PdNbSi (Pnma, no. 62) by PET-OMAD-S (machine-learned potential) => cell volume 177.4 Å³, number of atoms in the cell 12
SnZrHf$_2$S$_8$ (R3m, no. 160) by SevenNet-l3i5 (machine-learned potential) => unit-cell volume (hexagonal axes, 36 atoms) 758.4 Å³
FeInF$_6$ (P-1, no. 2) by PBEsol => conventional cell volume (8 atoms) 113.8 Å³, volume per atom 14.22 Å³
YRh6As4 (P-6m2) by r2SCAN => volume of the unit cell 170.9 Å³, number of formula units Z 1, volume per atom 15.54 Å³
CrZn$_2$S$_4$ (C2/m, no. 12) by r2SCAN+rVV10 => unit cell volume (Z = 2) 263.9 Å³
Gd$_5$P$_3$Se$_3$ (Pmmm, no. 47) by PBE => unit cell volume 290.3 Å³, number of formula units Z 1
SnCuBaGe$_2$ (I4mm, no. 107) by HSE06 => unit cell volume (10 atoms) 234.0 Å³
Ga$_3$In$_2$N$_3$As$_2$ (R3m, no. 160) by HSE06 => unit cell volume (hexagonal axes) 517.8 Å³, number of atoms in the cell 30, volume per atom 17.26 Å³
Zn$_3$CaBa$_2$O$_3$S$_3$ (R3, no. 146) by r2SCAN => unit-cell volume (hexagonal axes) 714.3 Å³, number of formula units Z 3, volume per atom 19.84 Å³
Zn$_2$HgTe$_3$ (Imm2, no. 44) by LDA => unit cell volume (Z = 2) 352.0 Å³
SnYCu (P6$_3$mc, no. 186) by LDA => cell volume V 120.7 Å³, number of formula units Z 2
Ag4I3Br (I-42m) by PBEsol => volume of the unit cell (16 atoms) 517.6 Å³, volume per atom 32.35 Å³
Sc$_6$Mg$_2$CO (Fm-3m, no. 225) by SevenNet-0 (machine-learned potential) => volume of the unit cell (40 atoms) 736.1 Å³
PbFrF$_3$ (R3c, no. 161) by HSE06 => unit cell volume (hexagonal axes) 700.7 Å³, number of atoms in the cell 30
TaPtSi (F-43m) by MS2 => volume of the conventional unit cell 210.3 Å³, number of formula units Z 4
SrGeMoO6 (P312) by PET-OMat-S (machine-learned potential) => cell volume 124.5 Å³, number of formula units Z 1